Calculated properties

compound; space group; functional; result
bismuth cobalt oxide (BiCo₂O₆); P3̄1m; r²SCAN+U; "shear modulus 86.0 GPa; Young's modulus 224 GPa; Poisson ratio 0.31; density 7.65 g/cm³; hydrostatic bulk modulus 189 GPa; universal anisotropy index 0.13"
strontium cobalt iridium oxide (Sr₂CoIrO₆); P1̄; r²SCAN+U; "shear modulus 44.5 GPa; Young's modulus 121 GPa; Poisson ratio 0.36; density 7.05 g/cm³; hydrostatic bulk modulus 146 GPa; universal anisotropy index 2.0"
intermetallic CaZrIr₂; P4/mmm; DFT (r2SCAN); "shear modulus 58.5 GPa; Young's modulus 152 GPa; Poisson ratio 0.30; density 11.4 g/cm³; hydrostatic bulk modulus 129 GPa; universal anisotropy index 0.04"
intermetallic Ti₃TaNb₄; Immm; DFT (r2SCAN); "shear modulus 26.5 GPa; Young's modulus 74.9 GPa; Poisson ratio 0.41; density 8.15 g/cm³; hydrostatic bulk modulus 147 GPa; universal anisotropy index 1.4"
lutetium hafnium titanium oxide (Lu₄HfTi₃O₁₄); Cc; r²SCAN+U; "shear modulus 84.6 GPa; Young's modulus 216 GPa"
NiTi₂O₂(PO₄)₂; P2₁/c; r²SCAN+U; "shear modulus 64.4 GPa; Young's modulus 163 GPa; Poisson ratio 0.26; density 3.63 g/cm³; hydrostatic bulk modulus 107 GPa; universal anisotropy index 0.46"
trigonal FeGa₂S₄; -; r²SCAN+rVV10; "shear modulus 24.3 GPa; Young's modulus 61.2 GPa; Poisson ratio 0.26; density 3.85 g/cm³; hydrostatic bulk modulus 39.3 GPa; universal anisotropy index 1.9"
intermetallic MnCu₃; I4/mmm; DFT (r2SCAN); "shear modulus 57.4 GPa; Young's modulus 151 GPa; Poisson ratio 0.32; density 8.32 g/cm³; hydrostatic bulk modulus 140 GPa; universal anisotropy index 2.0"
manganese cobalt phosphide (MnCo₃P₄); Pm; DFT (r2SCAN); "shear modulus 135 GPa; Young's modulus 328 GPa; Poisson ratio 0.22; density 6.51 g/cm³; hydrostatic bulk modulus 192 GPa; universal anisotropy index 0.10"
MgGaAsTe; Pca21; r²SCAN+rVV10; "shear modulus 24 GPa; Young's modulus 62 GPa"
tantalum aluminum carbide (Ta₂Al₄C₅); R3̄m; DFT (r2SCAN); "shear modulus 153 GPa; Young's modulus 374 GPa; Poisson ratio 0.22; density 7.13 g/cm³; hydrostatic bulk modulus 222 GPa; universal anisotropy index 0.04"
Zn₂GeTe₄; P3̄m1; r²SCAN+rVV10; "shear modulus 5 GPa; Young's modulus 14 GPa"
intermetallic Zr₈Rh₃Ag; P4/mmm; DFT (r2SCAN); "shear modulus 51.2 GPa; Young's modulus 136 GPa; Poisson ratio 0.33; density 8.01 g/cm³; hydrostatic bulk modulus 130 GPa; universal anisotropy index 0.17"
intermetallic CsIn₃; I4̄m2; DFT (r2SCAN); "shear modulus 15.9 GPa; Young's modulus 39.5 GPa; Poisson ratio 0.24; density 5.53 g/cm³; hydrostatic bulk modulus 25.4 GPa; universal anisotropy index 0.79"
intermetallic Ti₂Co₃Pt₃; Pmmm; DFT (r2SCAN); "shear modulus 119 GPa; Young's modulus 301 GPa; Poisson ratio 0.27; density 13.3 g/cm³; hydrostatic bulk modulus 214 GPa; universal anisotropy index 0.69"
barium scandium vanadium oxide (Ba₂ScVO₆); Fm3̄m; DFT (r2SCAN); "shear modulus 103 GPa; Young's modulus 256 GPa; Poisson ratio 0.24; density 5.95 g/cm³; hydrostatic bulk modulus 165 GPa; universal anisotropy index 0.03"
yttrium cobalt carbide (YCoC); P4₂/mmc; DFT (r2SCAN); "shear modulus 66 GPa; Young's modulus 170 GPa"
BaAl₂ON₂; Pca2₁; r²SCAN+rVV10; "shear modulus 40 GPa; Young's modulus 99 GPa"
barium gallium germanide (Ba₂GaGe); Amm2; DFT (r2SCAN); "shear modulus 18.7 GPa; Young's modulus 46.0 GPa; Poisson ratio 0.23; density 5.05 g/cm³; hydrostatic bulk modulus 27.9 GPa; universal anisotropy index 0.67"
praseodymium tantalum oxide (PrTaO₄); I4₁/amd; DFT (r2SCAN); "shear modulus 40 GPa; Young's modulus 109 GPa"
intermetallic TaRu₂Rh; P4/mmm; DFT (r2SCAN); "shear modulus 147 GPa; Young's modulus 377 GPa; Poisson ratio 0.29; density 13.9 g/cm³; hydrostatic bulk modulus 296 GPa; universal anisotropy index 0.84"
Hf2Te; C2/m; DFT (PBEsol); "shear modulus 44 GPa; Young's modulus 113 GPa"
C18H26N4O12Zn; P-1; r²SCAN+rVV10; "shear modulus 9.1 GPa; Young's modulus 24.4 GPa; Poisson ratio 0.34; density 1.81 g/cm³; hydrostatic bulk modulus 21.3 GPa; universal anisotropy index 2.9"
PaPt3; P63/mmc; DFT (r2SCAN); "shear modulus 62 GPa; Young's modulus 169 GPa"